{"compound": "FeIrZn", "space_group": "Cmcm, No. 63", "method": "DFT-r2SCAN", "plasma frequency ω_p [eV]": 2.80, "√⟨v_F²⟩ [×10⁵ m/s]": 3.00, "λ × ρ_0 [×10⁻¹⁶ Ω m²]": 20.6, "min. plasma freq. [eV]": 2.32, "ħω_p (max) [eV]": 3.55, "ρ × λ (best axis) [×10⁻¹⁶ Ω m²]": 13.7}
{"compound": "Ni14CuZn", "space_group": "Amm2, No. 38", "method": "DFT-r2SCAN", "plasma frequency ω_p [eV]": 5.48, "√⟨v_F²⟩ [×10⁵ m/s]": 3.49, "λ × ρ_0 [×10⁻¹⁶ Ω m²]": 7.79, "min. plasma freq. [eV]": 5.09, "ħω_p (max) [eV]": 5.80, "ρ × λ (best axis) [×10⁻¹⁶ Ω m²]": 6.53}
{"compound": "TaCo4Zn3", "space_group": "I4/mmm", "method": "DFT-r2SCAN", "plasma frequency ω_p [eV]": 2.54, "√⟨v_F²⟩ [×10⁵ m/s]": 2.88, "λ × ρ_0 [×10⁻¹⁶ Ω m²]": 23.7, "min. plasma freq. [eV]": 1.71, "ħω_p (max) [eV]": 2.87, "ρ × λ (best axis) [×10⁻¹⁶ Ω m²]": 19.7}
{"compound": "Mg8Ir2Cu", "space_group": "C2/m, No. 12", "method": "DFT-r2SCAN", "plasma frequency ω_p [eV]": 4.68, "√⟨v_F²⟩ [×10⁵ m/s]": 6.60, "λ × ρ_0 [×10⁻¹⁶ Ω m²]": 15.6, "min. plasma freq. [eV]": 4.29, "ħω_p (max) [eV]": 5.01, "ρ × λ (best axis) [×10⁻¹⁶ Ω m²]": 13.5}
{"compound": "La2CuN2F2", "space_group": "I4/mmm", "method": "DFT-r2SCAN", "plasma frequency ω_p [eV]": 3.47, "√⟨v_F²⟩ [×10⁵ m/s]": 7.84, "λ × ρ_0 [×10⁻¹⁶ Ω m²]": 35.1, "min. plasma freq. [eV]": 0.02, "ħω_p (max) [eV]": 4.25, "ρ × λ (best axis) [×10⁻¹⁶ Ω m²]": 23.4}
{"compound": "Ti2Ta3B6", "space_group": "Cmmm, No. 65", "method": "DFT-r2SCAN", "plasma frequency ω_p [eV]": 3.61, "√⟨v_F²⟩ [×10⁵ m/s]": 4.98, "λ × ρ_0 [×10⁻¹⁶ Ω m²]": 20.3, "min. plasma freq. [eV]": 2.98, "ħω_p (max) [eV]": 4.35, "ρ × λ (best axis) [×10⁻¹⁶ Ω m²]": 14.8}
{"compound": "Pd5AgGe", "space_group": "P4/mmm", "method": "DFT-r2SCAN", "plasma frequency ω_p [eV]": 5.17, "√⟨v_F²⟩ [×10⁵ m/s]": 6.88, "λ × ρ_0 [×10⁻¹⁶ Ω m²]": 13.4, "min. plasma freq. [eV]": 4.73, "ħω_p (max) [eV]": 5.38, "ρ × λ (best axis) [×10⁻¹⁶ Ω m²]": 12.5}
{"compound": "Ca2Ir2Ga3Sn", "space_group": "Cm", "method": "DFT-r2SCAN", "plasma frequency ω_p [eV]": 4.42, "√⟨v_F²⟩ [×10⁵ m/s]": 5.80, "λ × ρ_0 [×10⁻¹⁶ Ω m²]": 15.3, "min. plasma freq. [eV]": 2.85, "ħω_p (max) [eV]": 5.21, "ρ × λ (best axis) [×10⁻¹⁶ Ω m²]": 11.1}